Computed values

monoclinic NbV2TiO8 (space group Pm), substitutional fluorine on the oxygen site (F_O) (site 4 of 8), on 1 of 16 sublattice sites
functional: r2SCAN meta-GGA
DOS near EF (about ±0.4 eV): 0.232 states/eV per atom
spin polarisation near the Fermi level: 78.51 %
M_tot per cell: 6.998 Bohr magnetons
maximum site-projected spin moment: 1.344 Bohr magnetons